compound & symmetry & theory & result \\
\hline
Ta$_3$CrC$_4$ & #166 & r²SCAN & cell volume V (hexagonal axes) 255.6 Å³; number of formula units Z 3 \\
Mg$_2$Cd$_3$Te$_5$ & #166 & r²SCAN & cell volume V (hexagonal axes) 824.0 Å³; number of formula units Z 3 \\
GeSi$_3$ & #11 & r²SCAN & cell volume V 166.5 Å³; number of formula units Z 2 \\
Ta$_7$Te$_4$ & #38 & r²SCAN+rVV10 & cell volume V 530.9 Å³; number of formula units Z 2; volume per atom 24.13 Å³ \\
Zr7Nb2N9 & Fm-3m & r²SCAN & cell volume V (216 atoms) 2540 Å³ \\
CsAgAu$_2$Se$_2$ & #12 & r²SCAN & cell volume V 386.8 Å³; number of atoms in the cell 12 \\
RbLaSe$_2$ & #166 & r²SCAN & cell volume V (hexagonal axes) 411.4 Å³; number of formula units Z 3; volume per atom 34.28 Å³ \\
CaHfRu$_4$Ge$_4$ & #12 & PBE & cell volume V (20 atoms) 350.2 Å³ \\